First-principles data

Calculations on Br₆Li₂U (No. 12) with PET-OMat-S (machine-learned potential) yield a volume of the conventional unit cell (18 atoms) of 582.9 Å³ and a volume per atom of 32.38 Å³.